First-principles data

crystal & space group & method & density of states at the Fermi energy [per eV per atom] \\
\hline
La5Zn2Ga & I4/mcm & r2SCAN & 0.88 \\
CaAg$_{11}$Al & C2/m, no. 12 & r2SCAN & 0.29 \\
Mg$_{2}$Pd$_{9}$Sn & I4mm, no. 107 & r2SCAN & 0.76 \\